| crystal | symmetry | functional | remark | result |
|---|---|---|---|---|
| rhombohedral ZnCu6 | No. 148 | PBEsol | - | unit-cell volume (hexagonal axes, Z = 3) 243.0 Å³ |
| monoclinic Co2NiCuO4 | No. 10 | PBEsol | - | volume of the unit cell (8 atoms) 75.91 Å³ |
| cubic GaGd3O | No. 221 | r2SCAN | not the ground state | unit cell volume 107.9 Å³; number of atoms in the cell 5 |
| rhombohedral CoTe2 (cobalt ditelluride) | No. 166 | r2SCAN+rVV10 | - | unit cell volume (hexagonal axes, 9 atoms) 224.0 Å³ |
| monoclinic HgAgI | No. 6 | r2SCAN+rVV10 | - | unit cell volume 179.0 Å³; number of formula units Z 2 |
| Ge4C | C2/m | LDA | - | unit cell volume (20 atoms) 343.5 Å³ |
| monoclinic SnCaSrO4 | No. 4 | r2SCAN | - | conventional cell volume (Z = 2) 200.3 Å³; volume per atom 14.31 Å³ |
| La2TbAg | Imm2 | MACE-MPA-0 (machine-learned potential) | not the ground state | unit cell volume 244.9 Å³; number of formula units Z 2 |
| orthorhombic TaOTe | No. 65 | PBE | - | unit cell volume (Z = 4) 225.8 Å³ |
| orthorhombic TiScNaO4 | No. 62 | r2SCAN | - | unit-cell volume (28 atoms) 311.4 Å³; volume per atom 11.12 Å³ |
| tetragonal Hg2LiBSe4 | No. 82 | SOGGA11-X | - | unit cell volume 373.7 Å³; number of formula units Z 2 |
| orthorhombic Co3W2 | No. 43 | PET-OMat-S (machine-learned potential) | - | unit cell volume (Z = 8) 504.8 Å³ |
| tetragonal Al6MoTi | No. 123 | LDA | - | cell volume (Z = 1) 116.4 Å³ |
| tetragonal Mn3LiS4 | No. 121 | r2SCAN | - | cell volume 330.4 Å³; number of formula units Z 2 |
| orthorhombic Ag3PtLa2 | No. 25 | r2SCAN+rVV10 | - | unit-cell volume 142.3 Å³; number of atoms in the cell 6; volume per atom 23.72 Å³ |
| AlAs | P42/mnm | PBEsol | - | volume of the conventional unit cell 192.8 Å³; number of formula units Z 4 |